Computed values

## C16H22N2 (P-1)
r2SCAN+rVV10 results
rigidity modulus: 5.3 GPa
elastic modulus: 14.0 GPa
Poisson's ratio: 0.32
calculated density: 1.26 g/cm3
bulk modulus −V(∂P/∂V): 12.4 GPa
A^U: 7.5

## Ba9Bi3N2 (#164)
r2SCAN+rVV10 results
NN Ba–N separation: 2.57 Å
NN Ba–Bi separation: 3.87 Å

## K2NaAlO3 (#67), for T = 600 K
r2SCAN results
κ_lat: 2.0 W/m-K
phonon thermal conductivity of the isotopically pure crystal: 2.0 W/m-K
lattice thermal conductivity κL for 100 nm grains: 1.9 W/m-K
lattice thermal diffusivity: 0.79 mm²/s
isochoric heat capacity Cv: 2.57 MJ/(m³ K)
mode-heat-capacity-weighted average anharmonic linewidth as a percentage of frequency: 6.9

## Ba3NBr3 (#12)
r2SCAN+rVV10 shifted to the HSE06 gap results
refractive index in the long-wavelength limit: 1.93
high-frequency relative permittivity: 3.73
RI at 589 nm: 2.01
birefringence in the long-wavelength limit: 0.110
double refraction for 589 nm light: 0.151
direct absorption onset at α = 1 μm⁻¹: 2.96 eV